Calculated properties

Within r2SCAN, monoclinic Au$_{6}$Cu$_{5}$In in P2/m is found to have a unit cell volume of 184.2 Å³, a number of atoms in the cell of 12 and a volume per atom of 15.35 Å³.

monoclinic TaNbC$_{2}$ in C2/m was studied in PET-OMAD-S (machine-learned potential), where its unit cell volume equals 206.9 Å³ and its number of formula units Z equals 4.

tetragonal Th$_{2}$Pd in I4/mcm was studied in r2SCAN, where its unit cell volume (12 atoms) equals 319.4 Å³.

Within r2SCAN+D4, tetragonal LaAgO in P4/nmm is found to have a unit cell volume of 126.7 Å³ and a number of atoms in the cell of 6.

Within PET-OMAD-S (machine-learned potential), triclinic ZnCd$_{4}$S$_{4}$Se in P1 is found to have a unit cell volume of 241.4 Å³, a number of formula units Z of 1 and a volume per atom of 24.14 Å³.

tetragonal LaZnSb$_{2}$ in P4/nmm was studied in r2SCAN+rVV10, where its unit cell volume equals 209.0 Å³ and its number of formula units Z equals 2.

Within PBEsol, SrNa2SiTe4 in I-42m is found to have a unit cell volume of 526.0 Å³ and a number of atoms in the cell of 16.

Within HSE06, orthorhombic YLuFe$_{2}$In$_{4}$ in Amm2 is found to have a unit cell volume (16 atoms) of 351.8 Å³ and a volume per atom of 21.98 Å³.